DFT results

When NaTl in Cmcm is calculated with DFT (r2SCAN), the plasma frequency anisotropy ωp,mid/ωp,max along the principal axes is 0.98, the solar absorptance αs (flat surface) is 25 %, the visible light transmittance of a film 10 nm thick is 45 %, the plasmonic FOM (−Re ε/Im ε) at 633 nm is 2.14, the 633 nm reflectivity is 77 % and the difference in %R between polarizations (λ = 633 nm) is 31 points.
When IrCs2OCl5 in Cmcm is calculated with r²SCAN+rVV10 shifted to the HSE06 gap, the E_onset (direct absorption, α = 1/μm) is 2.94 eV, the calculated optical absorption onset relative to Eg is 0.11 eV, the E_onset (direct absorption, α = 10/μm) is 3.84 eV, the direct optical absorption coefficient α at λ = 589 nm is 0.00 per μm and the ideal solar cell efficiency for a 0.5 μm thick absorber with direct absorption only is 4.3 %.
We ran DFT (r2SCAN) on RhSbO4 in I41md and found that its largest linear electro-optic coefficient is 5.28 pm/V, its maximum electro-optic figure of merit n³r is 106 pm/V and its maximum n³r/ε with ε along the applied field is 9.74 pm/V.
We ran DFT (r2SCAN) on MgLaSi in Pnma and found that its 5d-projected electron count per La site in the occupied bands is 2.4, its occupied La 5d band center relative to the Fermi level is -1.99 eV, its 4f-projected electron count per La site in the occupied bands is 0.1, its occupied La 4f band center relative to the Fermi level is -1.61 eV, its 3p-projected electron count per Si site in the occupied bands is 3.5 and its occupied Si 3p band center relative to the Fermi level is -2.25 eV.
We ran HSE06+BSE on zinc disulfate in P-1 and found that its lowest direct exciton binding energy is 1.590 eV and its real part of the complex refractive index at 589 nm with excitonic effects is 1.642.
When holes in SrMgSi in Pnma is calculated with HSE06 + spin-orbit coupling, the thermopower S with 1e+18 carriers/cm³ at 900 K is -51 uV/K, the thermopower S with 1e+19 carriers/cm³ at 900 K is 116 uV/K, the thermopower S with 1e+20 carriers/cm³ at 900 K is 240 uV/K and the thermopower S with 1e+21 carriers/cm³ at 900 K is 92 uV/K.
When vlasovite (ZrNa2Si4O11) in C2/c is calculated with DFT (r2SCAN), the me* (DOS) is 0.63 mₑ, the effective density of states in the conduction band at 300 K is 1.3e+19 cm⁻³, the splitting between the lowest and second-lowest conduction bands is 0.34 eV, the hole mass is 5.6 mₑ, the hole density-of-states effective mass is 5.8 mₑ and the effective density of states at the valence band edge at 300 K is 3.5e+20 cm⁻³.
We ran r²SCAN+DMFT at 600 K with a fixed double counting, paramagnetic on Pt3Ni2 in P-3m1 (double counting: fixed, bands: r2scan, kelvin: 600) and found that its DMFT-calculated electronic gap of the paramagnet is 0.0 eV, its maximum single-axis long-lived local moment of the paramagnetic phase from DMFT is 0.47 μB and its maximum instantaneous local moment along a single axis (DMFT) is 1.04 μB.
We ran r²SCAN+U on V5O12 in P1 and found that its μ0M is 0.062 T.
We ran r²SCAN+rVV10 on PaCe3Cs3Se8 in R-3m and found that its 5f-projected electron count per Pa site in the occupied bands is 1.8, its occupied Pa 5f band center relative to the valence band maximum is -1.00 eV, its 4p-projected electron count per Se site in the occupied bands is 4.7 and its occupied Se 4p band center relative to the valence band maximum is -2.86 eV.
We ran DFT (r2SCAN) on LaRh4Zn8 in I4/mmm and found that its E_form is -0.4 eV atom⁻¹.
We ran DFT-PBEsol on a (001) slab of gamma-lithium iron(III) oxide (d_slab = 6.1 Å) and found that its work function φ is 4.5 eV.
We ran DD-RSH-CAM on a cadmium-on-magnesium antisite (Cd_Mg) in ordered Mg0.2Cd0.8Se in I-4 (remark: further charges may be stable) and found that its (2+/0) level relative to the valence band maximum is 0.05 eV and its (2+/0) level's depth below the conduction band minimum is 2.46 eV.
We ran DFT (r2SCAN) on Na2MgSiO4 in Pna21 and found that its rms displacement u_rms of Na along [100] at T = 298 K is 0.125 Å, its √⟨u_b²⟩ of Na at 298 K is 0.148 Å, its root-mean-square displacement of sodium along the c axis at 298 K is 0.103 Å, its rms displacement u_rms of Mg along [100] at T = 298 K is 0.087 Å, its √⟨u_b²⟩ of Mg at 298 K is 0.088 Å and its root-mean-square displacement of magnesium along the c axis at 298 K is 0.082 Å.
When AlPt6Hf in P4/mmm is calculated with DFT (r2SCAN), the asymmetry parameter of the electric field gradient at Hf is 0.00, the Vzz at the Al nucleus is -0.05 ×10²¹ V/m² and the asymmetry parameter of the electric field gradient at Al is 0.00.
We ran r²SCAN with HSE06 band edges on a fluorine dopant on a selenium site (F_Se) in Zn4CdSe4S in Imm2 (4d position, fractional coordinates 0, 0.3, 0.27, optimal growth conditions for forming this defect) and found that its defect formation energy E^f for a mid-gap Fermi level is 1.00 eV.
When a (111) slab of HgAgSbSe2 in P21/m is calculated with r²SCAN+rVV10 (remark: perhaps lowered by a distortion), the surface energy σ is 0.2 J m-2.
We ran hybrid DFT (HSE06) on CmHCl2 in R3m and found that its calculated min. direct gap is 4.98 eV and its calculated band gap in the presence of spin-orbit coupling is 4.55 eV.
We ran r²SCAN, from the Fermi surface on filled skutterudite Co4KSb12 and found that its mean free-carrier plasma frequency ωpl is 1.62 eV.
We ran r²SCAN+DMFT at 600 K with a fixed double counting, paramagnetic on AlMn2Ti4C5 in P63/mmc (double counting: fixed, bands: r2scan, kelvin: 600) and found that its DMFT-calculated electronic gap of the paramagnet is 0.0 eV and its maximum instantaneous local moment along a single axis (DMFT) is 2.22 μB.
When Sr2BaSi3O9 in P-1 is calculated with hybrid DFT (HSE06), the calculated E_gap is 6.2 eV.
We ran r²SCAN+U on Cu2Tl2CsF7 in I4/mmm and found that its magnetic moment per atom is 0.0 μ_B/atom.
We ran r²SCAN+rVV10 on Y2LaRb3Te6 in C2/m and found that its 11 component of the elastic stiffness tensor in Voigt notation is 57.2 GPa, its 12 component of the elastic stiffness tensor in Voigt notation is 16.3 GPa, its 13 component of the elastic stiffness tensor in Voigt notation is 19.7 GPa, its 22 component of the elastic stiffness tensor in Voigt notation is 57.3 GPa, its 23 component of the elastic stiffness tensor in Voigt notation is 19.8 GPa and its 33 component of the elastic stiffness tensor in Voigt notation is 48.9 GPa.
When Fe4TiSc in F-43m is calculated with DFT (r2SCAN), the absorption cross section per particle volume (C_abs/V) for a small sphere immersed in water, 400 to 700 nm is 14 μm²/μm³ and the absorption cross section per particle volume (C_abs/V) for a small sphere immersed in water, 700 to 1350 nm is 3.7 μm²/μm³.
When Cr6AlGaN2 in Fm-3m is calculated with hybrid DFT (HSE06), the mean atomic volume is 11 Å^3/atom.
When Zn2CoHf in Pmmn is calculated with DFT (r2SCAN), the incompressibility is 128 GPa.
We ran DFT (r2SCAN) on Gd3AlVS7 in P63 and found that its magnetic moment per atom is 0.0 μ_B/atom.
When BiInO4 in P2/c (+3% biaxial strain parallel to (001)) is calculated with SOGGA11, the mean atomic volume is 14 Å^3/atom.
When a tantalum dopant on a titanium site (Ta_Ti) in a-Sr20Ti20O60 (at.%) (mean value for the sites sampled) is calculated with DFT (r2SCAN) (remark: the same calculation in HSE06 failed its lab check; a learned potential made the glass), the (1+/0) level relative to the valence band maximum is 3.23 eV, the (0/1-) level relative to the valence band maximum is 3.43 eV and the (1+/1-) level relative to the valence band maximum is 3.33 eV.
We ran r²SCAN+U on Sr2TiMoO6 in C2/m and found that its hole effective mass mh* at 9° from [100] is 3.9 mₑ, its mh* (9° from c*) is 4.0 mₑ and its mh* along b is 8.2 mₑ.
When IrRuCo in Cmcm is calculated with DFT (r2SCAN), the magnitude of the Co spin magnetic moment with spin-orbit coupling is 1.94 μB and the magnitude of the Ir spin magnetic moment with spin-orbit coupling is 0.25 μB.
We ran r²SCAN+U on RuFeSr2O6 in C2/m and found that its conduction-band effective mass at 4° from the c axis is 1.5 mₑ, its effective mass of conduction electrons along a direction inclined 4° to the reciprocal lattice vector a* is 2.4 mₑ and its me*[010] is 4.4 mₑ.